formula; symmetry; method; result
Al2TaNbO8; P2; PET-OMAD-S (machine-learned potential); "unit-cell volume 120.6 Å³; number of formula units Z 1; volume per atom 10.05 Å³"
FrMgI3; P63/mmc; r²SCAN+rVV10; "unit-cell volume 407.0 Å³; number of formula units Z 2; volume per atom 40.70 Å³"
Hf₉C₈; P-3m1, no. 164; r2SCAN meta-GGA; "unit-cell volume 224.6 Å³; number of atoms in the cell 17"
Tl2Cu6Se3S; Cm; DFT (PBEsol); "unit-cell volume 442.2 Å³; number of formula units Z 2"